Calculated properties

Crystal & Symmetry & Functional & Remark & Result \\
\hline
In3N2P & P31m & PBEsol & - & unit cell volume (Z = 2) 220.7 Å³ \\
LiFe₆Ge₄ & #166 & PET-OMat-S (machine-learned potential) & not the ground state & unit cell volume (hexagonal axes, 33 atoms) 426.7 Å³ \\
ZnInAl₃ & #8 & HSEsol & - & unit cell volume (10 atoms) 190.5 Å³; volume per atom 19.05 Å³ \\
MgSnN₂ & #156 & LDA & - & unit cell volume 54.72 Å³; number of formula units Z 1 \\
HBO₂ & #33 & r2SCAN & - & unit cell volume 109.1 Å³; number of atoms in the cell 16; volume per atom 6.820 Å³ \\
ordered KBaZr₀.₅Ti₀.₅TaO₆ & #166 & r2SCAN & - & unit cell volume (hexagonal axes, 60 atoms) 795.6 Å³ \\
Zr₃MoPd₂Si₃ & #38 & PBEsol & - & unit cell volume (Z = 2) 291.7 Å³; volume per atom 16.20 Å³ \\
LiIrIn2 & Fm-3m & PBEsol & - & unit cell volume 267.9 Å³; number of formula units Z 4 \\